Crystal & Symmetry & Method & Result \\
\hline
RhS$_{2}$Br$_{12}$ & R$\bar{3}$m & r2SCAN+rVV10 & formation energy -0.11 eV/atom \\
wolframite-type ScTaO4 & P2/c & DFT-r2SCAN & bulk modulus 191 GPa \\